Pt2CuAg (R-3m) by r²SCAN => mean Pt Bader volume 16.9 Å³, mean Cu Bader volume 10.8 Å³, mean Ag Bader volume 14.7 Å³